r²SCAN+rVV10 run on La2Ga2Te (space group No. 194) finished: density = 6.46 g cm⁻³, ΔE vs. competing phases = 19 meV atom⁻¹, E_coh per atom = 4.67 eV atom⁻¹, density of states at the Fermi level = 0.19 per eV per atom
DFT (PBE) run on Rh7Te (space group P4/nmm) finished: density = 10.44 g cm⁻³, ΔE vs. competing phases = 26 meV atom⁻¹, E_coh per atom = 5.37 eV atom⁻¹, density of states at the Fermi level = 1.33 per eV per atom